Computed values

Q: What does r2SCAN meta-GGA give for LaMnGe2 (space group I-4m2)?
A: The magnetic moment per formula unit is 0.14 μB.

Task: estimate the r2SCAN+rVV10 result for SrY2Se4 (space group Pnma).
Answer: magnetic moment per formula unit 0.00 μB

Q: What does r2SCAN+D3(BJ)-ATM give for corundum V2O3 (space group R-3c) (remark: doubtful: the result may owe much to the strain of another method's geometry; other calculations of this phase find no net moment)?
A: The magnetic moment per formula unit is 3.99 μB.

Q: What does r2SCAN+rVV10 give for Rb₂PtSe₅ (space group P2₁/m, #11)?
A: The net moment per formula unit is 0.00 μB.

Q: What does r2SCAN+rVV10 give for MnInAlSe₄ (space group I-4, #82)?
A: The magnetic moment per formula unit is 0.00 μB.

Task: estimate the r2SCAN meta-GGA result for Ra2SrOsO6 (space group I4/m).
Answer: total spin moment per formula unit 0.00 μB

Task: estimate the r2SCAN+rVV10 result for MoO₃ (space group R3c, #161).
Answer: net moment per formula unit 0.00 μB

Task: estimate the r2SCAN+rVV10 result for InSnBi (space group R3m, #160).
Answer: total magnetic moment 0.00 μB per formula unit